Computed values

PBEsol gives antifluorite potassium selenide (K2Se) a softest optical mode frequency at q = 0 (negative if unstable) of 120.8 cm⁻¹, a mean linear expansion coefficient α at 300 K of 27.70 ×10⁻⁶ K⁻¹, a mode-averaged Grüneisen parameter at T = 300 K of 1.323, a Cp (300 K) of 75.63 J/(mol K) and a standard entropy at 298.15 K of 133.14 J/(mol K).
a learned potential, harmonic, at constant volume, on a structure that the potential relaxed and DFT didn't predicts that Heusler Ni2MnGe has a harmonic heat capacity at 298 K by a learned potential of 93.6 J/(mol K).